monoclinic Be$_4$ReN$_5$ (Cc, monoclinic), compare: mixture | PBE against the same mixture | ΔE$_{PBE}$ vs. competing-phase mixture: 75 meV/atom
hexagonal Hf$_9$Se (P$\bar{6}$m2, hexagonal), compare: mixture | PBE against the same mixture | ΔE$_{PBE}$ vs. competing-phase mixture: 38 meV/atom